compound & space group & theory & result \\
\hline
monoclinic ScZr2Zn & Cm, #8 & r2SCAN & Zn quadrupolar coupling constant CQ (absolute value) 7.44 MHz; position of the highest-frequency peak in the zinc NQR spectrum 2.15 MHz \\
SrMgAg2Al & I-4m2 & r2SCAN & Mg quadrupolar coupling constant CQ (absolute value) 2.21 MHz; position of the highest-frequency peak in the magnesium NQR spectrum 0.664 MHz; electric field gradient Vzz at Ag 7.08 ×10²¹ V/m²; Ag-site field-gradient asymmetry parameter 0.15; electric field gradient Vzz at Al -0.73 ×10²¹ V/m²; Al-site field-gradient asymmetry parameter 0.00 \\